hexagonal La₂RuIr₃ (space group P6₃/mmc) by r2SCAN -> compression modulus 177 GPa
Cu2GeSb (space group P-6m2) by r2SCAN -> compression modulus 97 GPa
monoclinic Ba₈Ca₃ (space group C2/m) by r2SCAN -> compression modulus 10 GPa
rhombohedral Bi₈Te₃ (space group R-3m) by r2SCAN+D4 -> compression modulus 32 GPa
rhombohedral LaPd₅Sb (space group R-3) by r2SCAN -> compression modulus 132 GPa
triclinic C₁₀H₉CdNO₈ (space group P-1) by r2SCAN+rVV10 -> compression modulus 18 GPa
tetragonal MgRuIn₄ (space group I4/mcm) by r2SCAN -> compression modulus 72 GPa
tetragonal WMn₃Al₄Si₄ (space group P4/nmm) by r2SCAN -> compression modulus 187 GPa
rhombohedral Cr₃Fe₂Si₂ (space group R3m) by r2SCAN -> compression modulus 161 GPa
ZrTiRh (space group Imma) by r2SCAN -> compression modulus 162 GPa
rhombohedral GaVO₂ (space group R-3m) by r2SCAN -> compression modulus 120 GPa
orthorhombic NbCr₂Si₆ (space group C222) by r2SCAN -> compression modulus 185 GPa
orthorhombic MoGeSi (space group Cmmm) by HSE06 -> compression modulus 208 GPa
rhombohedral Zr₂RhAl₃ (space group R-3m) by r2SCAN -> compression modulus 144 GPa
Na6FeO4 (space group Cmc21) by r2SCAN+U -> compression modulus 59 GPa
ZrPtNi4 (space group F-43m) by MACE-MPA-0 (machine-learned potential) -> compression modulus 220 GPa